formula	space group	functional	theoretical absorption onset relative to the band gap [eV]	direct optical absorption onset E_onset at 10 μm⁻¹ [eV]	direct optical absorption coefficient α at λ = 589 nm [per μm]	η_max of an ideal 0.5 μm thick solar cell (direct transitions only) [%]
orthorhombic YAgS2	Pnma	r²SCAN shifted to the HSE06 gap	0.41	3.06	0.050	14.6
orthorhombic BaCeW2N6	Amm2	r²SCAN shifted to the HSE06 gap	0.43	1.58	29	16.6